Simulation summary

We ran PBEsol on Ag₆CuNiIn₄ (space group Cm) and found that its volume of the conventional unit cell (24 atoms) is 412.7 Å³ and its volume per atom is 17.19 Å³.
We ran r2SCAN on MnCrVO₄ (space group Imma) and found that its volume of the conventional unit cell (28 atoms) is 301.3 Å³.
When Ti₆WRh₅ (space group Cmmm) is calculated with r2SCAN, the volume of the conventional unit cell is 356.4 Å³, the number of atoms in the cell is 24 and the volume per atom is 14.85 Å³.
When rock-salt NbC (space group Fm3̄m) is calculated with PBEsol, the volume of the conventional unit cell (8 atoms) is 88.00 Å³.
When body-centered cubic Rb is calculated with MACE-MPA-0 (machine-learned potential), the volume of the conventional unit cell (2 atoms) is 176.8 Å³.
When B₂AsP (space group I4̄2d) is calculated with r2SCAN, the volume of the conventional unit cell (16 atoms) is 202.1 Å³ and the volume per atom is 12.63 Å³.
We ran r2SCAN on alpha-Ge and found that its volume of the conventional unit cell (8 atoms) is 183.2 Å³.
When Sc₂Y (space group P6/mmm) is calculated with MACE-MPA-0 (machine-learned potential), the volume of the conventional unit cell (3 atoms) is 80.77 Å³ and the volume per atom is 26.92 Å³.
When PdHBr₆ (space group C2/m) is calculated with rev-vdW-DF2, the volume of the conventional unit cell is 415.4 Å³, the number of formula units Z is 2 and the volume per atom is 25.96 Å³.
When diamond (C) is calculated with PBE+D3, the volume of the conventional unit cell is 45.04 Å³ and the number of atoms in the cell is 8.
When H₂O (space group Pn3̄m) is calculated with r2SCAN, the volume of the conventional unit cell is 24.48 Å³ and the number of atoms in the cell is 6.
When Ni3IrO6 (space group R-3) is calculated with r2SCAN+U, the volume of the conventional unit cell (hexagonal axes) is 309.0 Å³ and the number of formula units Z is 3.
We ran RPBE on ErPdSb (space group F4̄3m) and found that its volume of the conventional unit cell (Z = 4) is 290.4 Å³.
When Mo₃₆Se₄₃ (space group P3) is calculated with r2SCAN, the volume of the conventional unit cell is 1924 Å³, the number of formula units Z is 1 and the volume per atom is 24.36 Å³.
We ran HSE06 on TiRhNiCu (space group Pmmm) and found that its volume of the conventional unit cell (Z = 1) is 50.37 Å³.
We ran PET-MAD-S 1.6 (machine-learned potential) on La₂Au₂GeIn (space group P3m1) and found that its volume of the conventional unit cell is 151.1 Å³ and its number of atoms in the cell is 6.
When K₈As₂Se (space group Immm) is calculated with r2SCAN+rVV10, the volume of the conventional unit cell is 738.3 Å³ and the number of formula units Z is 2.
We ran r2SCAN on HfIr₄Al₃ (space group P4/mmm) and found that its volume of the conventional unit cell is 116.1 Å³, its number of formula units Z is 1 and its volume per atom is 14.51 Å³.
We ran r2SCAN on Ag₂MgSnS₄ (space group I4̄2m) and found that its volume of the conventional unit cell (Z = 2) is 382.1 Å³ and its volume per atom is 23.88 Å³.
We ran r2SCAN+rVV10 on Sn₂Sb₂O₅ (space group C222₁) and found that its volume of the conventional unit cell (Z = 16) is 2284 Å³.
When Ta₄SiC (space group P2/m) is calculated with PBEsol, the volume of the conventional unit cell is 93.95 Å³ and the number of atoms in the cell is 6.
We ran MACE-MPA-0 (machine-learned potential) on IrRh2Ni5 (space group I4/mmm) and found that its volume of the conventional unit cell (Z = 2) is 198.2 Å³ and its volume per atom is 12.39 Å³.
We ran r2SCAN+rVV10 on MnAsSe₂S₂ (space group P1̄) and found that its volume of the conventional unit cell (12 atoms) is 249.2 Å³.
We ran MACE-MPA-0 (machine-learned potential) on Co6PtNi (space group Pmm2) and found that its volume of the conventional unit cell (8 atoms) is 93.12 Å³ and its volume per atom is 11.64 Å³.